Calculated properties

r²SCAN+U gives MnAs$_{2}$O$_{6}$ [No. 162] (for T = 300 K) a κ$_{lat}$ (a axis) of 18 W/m·K, a κ$_{lat}$ (b axis) of 18 W/m·K and a κ$_{L}$,c of 6.7 W/m·K.
r²SCAN gives PaNiCaS$_{4}$ [No. 11] a V/N of 19.8 Å3/atom.
PBEsol gives Mg$_{2}$Cr$_{4}$CAs [No. 164] a V/N of 13.1 Å3/atom.
DD-RSH-CAM predicts that LN-type zinc metatitanate (under uniaxial strain of +0.8% in the [1$\bar{1}$00] direction) has a calculated smallest valence-to-conduction band gap at the same k-point of 5.891 eV. In experiments on unstrained ZnTiO3 (R-3), the band gap is 3.1 eV.
B1WC predicts that RhNaRb$_{2}$F$_{6}$ [No. 225] has a lowest ω$_{opt}$(Γ) (< 0 if imaginary) of 67.79 1/cm.
r²SCAN+U gives MnPtIrO6 [P-31c] a saturation magnetization of 0.23 T and a spin polarization at E$_{F}$ of 100 %.
PBEsol+SOC predicts that In$_{9}$Ir$_{2}$Ba [No. 191] has a phonon cutoff energy of 32 meV.
r²SCAN predicts that Ti2NbPt3 [Imma] has a d$_{NN}$(Nb–Nb) of 2.74 Å, a minimum Ti–Pt interatomic distance of 2.76 Å and a minimum Ti–Nb interatomic distance of 2.80 Å.